Crystal  Space group  Method  Cell volume [Å³]  Number of formula units Z
orthorhombic YHfNO2  I2_12_12_1  DFT (r2SCAN)  259.5  4